{"compound": "Mn3VRh4", "space_group": "Im-3m", "method": "r²SCAN", "total spin moment [μB per formula unit]": 14.14}
{"compound": "InAl3Co2Mn2", "space_group": "Fmmm, orthorhombic", "method": "LDA", "remark": "doubtful; another spin order may be lower", "total spin moment [μB per formula unit]": 3.23}
{"compound": "AgLiS", "space_group": "P4/nmm, tetragonal", "method": "r²SCAN", "total spin moment [μB per formula unit]": 0.00}
{"compound": "Mg6FeGe2", "space_group": "P-62m, hexagonal", "method": "BEEF-vdW", "remark": "another spin order may be lower", "total spin moment [μB per formula unit]": 1.58}
{"compound": "V2MnO5", "space_group": "Cmcm, orthorhombic", "method": "GGA-PBE", "total spin moment [μB per formula unit]": 0.00}
{"compound": "InOs4Sc3", "space_group": "Im-3m, cubic", "method": "r²SCAN", "total spin moment [μB per formula unit]": 1.32}
{"compound": "Ba5Nb2O10", "space_group": "C2221", "method": "r²SCAN", "total spin moment [μB per formula unit]": 0.00}
{"compound": "MoOCl4", "space_group": "P-1, triclinic", "method": "r2SCAN+rVV10", "total spin moment [μB per formula unit]": 0.00}
{"compound": "CdPbS2", "space_group": "R-3m, rhombohedral", "method": "r2SCAN+rVV10", "total spin moment [μB per formula unit]": 0.00}
{"compound": "GaInNi2O5", "space_group": "Cmcm, orthorhombic", "method": "r2SCAN+U", "total spin moment [μB per formula unit]": 0.00}
{"compound": "In3CdAs3Te", "space_group": "R3m, rhombohedral", "method": "r2SCAN+rVV10", "total spin moment [μB per formula unit]": 0.00}
{"compound": "GaOsCl6", "space_group": "R-3m, rhombohedral", "method": "MVS", "remark": "not the ground state", "total spin moment [μB per formula unit]": 0.00}
{"compound": "VBiCs2O4", "space_group": "C2, monoclinic", "method": "HSE", "remark": "another spin order may be lower", "total spin moment [μB per formula unit]": 2.0}
{"compound": "InZn2AgS4", "space_group": "I-42m, tetragonal", "method": "HSE", "total spin moment [μB per formula unit]": 0.00}
{"compound": "LiCa", "space_group": "Pm-3m", "method": "r2SCAN+rVV10", "total spin moment [μB per formula unit]": 0.00}
{"compound": "Fe3Ge", "space_group": "Pm-3m", "method": "GGA-PBE", "remark": "doubtful", "total spin moment [μB per formula unit]": 6.81}